DFT results

- Cl4 O2 Tl2 U1 (C2/m, #12): r2SCAN shifted to the HSE06 gap + SOC refractive index at long wavelengths 1.94, electronic permittivity 3.76, refractive index at 589 nm 2.00, birefringence at long wavelengths 0.045, birefringence at 589 nm 0.070, Abbe number 21